First-principles data

1. Pd5Pt6Al in Immm, No. 71: r²SCAN states at the Fermi level 1.22 per eV per atom
2. Mn3SnCl8 in R-3m, No. 166: r²SCAN+U+rVV10 energy above hull 47 meV/atom, density 3.19 g/cm³, formation energy with spin-orbit coupling -1.461 eV/atom